DFT results

C₁₄H₂₀N₂O₂S in P2₁ / r2SCAN+rVV10 / splitting of the top two valence bands 0.07 eV
interface between RhPb₂ and CdSe(101̄0) / r²SCAN / interfacial energy σ 0.29 J m⁻²
titanium diselenide (TiSe₂) in P6₃mc, biaxially strained by +1.6% in the (0001) plane / r2SCAN+D3(BJ) / lowest optical-branch frequency at the BZ center (negative for an imaginary mode) 22.22 cm-1
Cs2UIBr5 in I4mm / r2SCAN+U / per-atom electron population of the occupied Cs(5p) states 6.0 / centre of gravity of the occupied Cs 5p states with respect to the top of the valence band -7.52 eV / per-atom electron population of the occupied U(6d) states 2.3 / per-atom electron population of the occupied U(5f) states 2.8 / centre of gravity of the occupied U 5f states with respect to the top of the valence band -0.74 eV / per-atom electron population of the occupied I(5p) states 5.4
wurtzite ZnTe in P63mc, N on Te's site, in the growth that favours it most / r2SCAN+rVV10 with HSE06 band edges / formation energy for EF in the middle of the band gap 1.54 eV
ZrMnLa₂S₆ in P2₁/c / r²SCAN / energy above the convex hull 15 meV atom⁻¹ / cohesive energy 5.50 eV atom⁻¹ / mass density 4.51 g/cm3
InAlAsSb in Pmmn, (100) surface, 7.5 Å film / GGA-PBEsol / E_vac − EF 4.27 eV
C19H15BrN2O in P-1 / HSE / calculated Eg (direct) 2.57 eV / calculated electronic band gap Eg with SOC included 2.49 eV
Pd₃Ni₃Co₂ in P2/m, uniaxial strain ∥ [010]: -1% / PBEsol+DMFT / largest paramagnetic-state d-shell local moment at long times 1.544 Bohr magnetons / largest instantaneous d-electron local moment 1.877 Bohr magnetons / quasiparticle mass enhancement 3.392
SrGeO2S in Cmcm / r²SCAN / calculated Eg (direct) 3.43 eV
RbKCdO2 in I4mm / r2SCAN shifted to the HSE06 gap / long-wavelength index of refraction 1.79 / high-frequency relative permittivity 3.20 / 589 nm refractive index 1.85 / long-wavelength birefringence 0.280 / birefringence at a wavelength of 589 nm 0.329 / Abbe number 16
MoHgB in Imma, (001) surface / the study of adsorption in HSE06+D4 (starting from r2SCAN's structures) / ΔE_O* (HSE06+D4) 1.72 eV
SnZrTiS₆ in Cm, biaxially strained by +0.8% in the (001) plane / rVV10 / lowest optical-branch frequency at the BZ center (negative for an imaginary mode) -69.72 cm-1
Na2AgAs in Cmcm, holes / HSE06+SOC / 600 K Seebeck coefficient when doped to 1e+18 carriers per cubic centimeter 637 μV/K / 600 K Seebeck coefficient when doped to 1e+19 carriers per cubic centimeter 441 μV/K / 600 K Seebeck coefficient when doped to 1e+20 carriers per cubic centimeter 257 μV/K / 600 K Seebeck coefficient when doped to 1e+21 carriers per cubic centimeter 109 μV/K
rubidium niobate (RbNbO₃) in P1̄, CB electrons / HSE06+SOC (remark: The electrons are so heavy that they may hop rather than move in bands, which the calculation assumes) / 600 K Seebeck coefficient when doped to 1e+18 carriers per cubic centimeter -746 μV/K / 600 K Seebeck coefficient when doped to 1e+19 carriers per cubic centimeter -548 μV/K / 600 K Seebeck coefficient when doped to 1e+20 carriers per cubic centimeter -350 μV/K / 600 K Seebeck coefficient when doped to 1e+21 carriers per cubic centimeter -158 μV/K
ordered MoTe₁.₅Se₀.₅ in P3m1, holes / HSE06+SOC / 600 K Seebeck coefficient when doped to 1e+18 carriers per cubic centimeter 644 μV/K / 600 K Seebeck coefficient when doped to 1e+19 carriers per cubic centimeter 447 μV/K / 600 K Seebeck coefficient when doped to 1e+20 carriers per cubic centimeter 250 μV/K / 600 K Seebeck coefficient when doped to 1e+21 carriers per cubic centimeter 77 μV/K